DFT results

Q: What does optB88-vdW give for CsCl-type MgAu?
A: The unit cell volume is 35.64 Å³ and the number of atoms in the cell is 2.

Q: What does r²SCAN give for trigonal BaThPd₂P₂ (P3̄m1, no. 164)?
A: The unit cell volume (Z = 1) is 133.5 Å³.

Task: estimate the PBE+D3(BJ) result for monoclinic HfSeTe (C2/m, no. 12).
Answer: unit cell volume (Z = 4) 321.4 Å³ and volume per atom 26.78 Å³

Q: What does r²SCAN give for tetragonal MgPt₂Au (P4/mmm, no. 123)?
A: The cell volume is 63.20 Å³, the number of formula units Z is 1 and the volume per atom is 15.80 Å³.

Q: What does SevenNet-0 (machine-learned potential) give for tetragonal Sr₃ZnO₄ (I4̄2m, no. 121)?
A: The volume of the conventional unit cell is 282.1 Å³ and the number of formula units Z is 2.

Task: estimate the r²SCAN result for orthorhombic CdHg₂Zn₂S₅ (Imm2, no. 44).
Answer: cell volume (20 atoms) 462.1 Å³

Q: What does r²SCAN give for KIr2HgPb5 (I4/mcm)?
A: The unit-cell volume (Z = 4) is 1044 Å³.

Q: What does HSE give for Na3TeF (Pm-3m)?
A: The unit cell volume (Z = 1) is 102.9 Å³.

Q: What does r²SCAN give for tetragonal Pt₅CuAg₂ (I4/mmm, no. 139)?
A: The unit cell volume (16 atoms) is 244.8 Å³.

Task: estimate the r²SCAN result for MgPdAg2 (P4/mmm).
Answer: cell volume V (4 atoms) 65.72 Å³

Q: What does HSE give for trigonal Ni₈AuInSn₂ (P3m1, no. 156)?
A: The unit cell volume is 160.8 Å³, the number of atoms in the cell is 12 and the volume per atom is 13.40 Å³.

Task: estimate the r²SCAN+rVV10 result for La3Ge3Br2 (C2/m).
Answer: volume of the conventional unit cell (Z = 4) 871.7 Å³

Q: What does HSE give for orthorhombic ZnAgAsO₄ (Cmcm, no. 63)?
A: The volume of the conventional unit cell is 346.7 Å³ and the number of formula units Z is 4.

Q: What does MACE-MPA-0 (machine-learned potential) give for monoclinic RuCoSi₄ (C2/m, no. 12)?
A: The unit-cell volume (Z = 4) is 332.7 Å³.

Q: What does PET-MAD-S 1.6 (machine-learned potential) give for trigonal Sc₂AuGa₃ (P3m1, no. 156)?
A: The unit-cell volume is 109.8 Å³ and the number of formula units Z is 1.

Q: What does GGA-PBEsol give for NiCu (Amm2)?
A: The unit-cell volume is 129.7 Å³ and the number of formula units Z is 6.

Task: estimate the r²SCAN result for hexagonal Nd₃NiGaSe₇ (P6₃, no. 173).
Answer: unit cell volume (24 atoms) 595.4 Å³ and volume per atom 24.81 Å³

Q: What does r²SCAN give for monoclinic BaZnCu₂ (C2/m, no. 12)?
A: The cell volume V is 178.2 Å³, the number of formula units Z is 2 and the volume per atom is 22.27 Å³.

Q: What does HISS give for tetragonal TaPt₂Al (P4/mmm, no. 123)?
A: The volume of the unit cell is 60.11 Å³ and the number of atoms in the cell is 4.

Task: estimate the r²SCAN result for NbMo3B4 (Amm2).
Answer: unit cell volume (16 atoms) 169.0 Å³

Task: estimate the r²SCAN result for rhombohedral Sr₄P₂HBr (R3̄m, no. 166).
Answer: cell volume (hexagonal axes) 701.0 Å³, number of formula units Z 3 and volume per atom 29.21 Å³

Q: What does GGA-PBEsol give for monoclinic K₄InI₃Br₂ (C2/m, no. 12)?
A: The cell volume V (20 atoms) is 788.4 Å³.

Q: What does r²SCAN+U give for K2FeO3 (C2/c)?
A: The unit-cell volume is 366.2 Å³ and the number of formula units Z is 4.

Q: What does r²SCAN+rVV10 give for GeAs4S7 (P-3m1)?
A: The volume of the unit cell (Z = 1) is 241.6 Å³.

Task: estimate the PET-OMat-S (machine-learned potential) result for rhombohedral V₂TiZr₂N₅ (R3m, no. 160).
Answer: unit cell volume (hexagonal axes) 310.1 Å³ and number of formula units Z 3

Q: What does r²SCAN give for Ga2AlSb3 (Imm2)?
A: The conventional cell volume is 349.4 Å³ and the number of atoms in the cell is 12.

Task: estimate the GGA-PBE result for monoclinic Pb₂Bi₂O₅ (P2₁/c, no. 14) (remark: doubtful).
Answer: volume of the unit cell 340.2 Å³ and number of atoms in the cell 18

Q: What does rVV10 give for trigonal ZrSn₂S₃Se₃ (P3m1, no. 156)?
A: The cell volume V is 225.6 Å³ and the number of formula units Z is 1.

Q: What does MACE-MPA-0 (machine-learned potential) give for cubic FeCoSi₄ (Fd3̄m, no. 227)?
A: The volume of the unit cell (96 atoms) is 1248 Å³.

Task: estimate the r²SCANh result for wolframite-type InVO₄ (P2/c, no. 13).
Answer: cell volume V (Z = 2) 130.3 Å³

Q: What does r²SCAN+rVV10 give for rhombohedral CrGeTe₃ (R3̄, no. 148)?
A: The unit cell volume (hexagonal axes, Z = 6) is 850.2 Å³ and the volume per atom is 28.34 Å³.

Q: What does DFT-LDA give for orthorhombic ScCuGa₂ (Cmcm, no. 63)?
A: The unit cell volume is 241.8 Å³ and the number of formula units Z is 4.